Computed values

La8GaAl7O24 (Pm-3m, #221) by r²SCANh → magnetic moment per formula unit 0.00 μB